Calculated properties

- SrY(BO₃)₂ (R3̄, no. 148): r2SCAN Vzz(B) 2.71 ×10²¹ V/m², η of the EFG at B 0.00, B quadrupolar coupling magnitude 2.66 MHz, highest nuclear quadrupole resonance frequency of boron 1.33 MHz, Vzz(O) 2.72 ×10²¹ V/m², η of the EFG at O 0.79
- Na₂Nb₂(P₂O₇)₃ (P6₃/m, no. 176): r2SCAN Vzz(Nb) 2.43 ×10²¹ V/m², η of the EFG at Nb 0.00, Nb quadrupolar coupling magnitude 18.8 MHz, highest nuclear quadrupole resonance frequency of niobium 3.14 MHz, Vzz(P) -5.75 ×10²¹ V/m², η of the EFG at P 0.56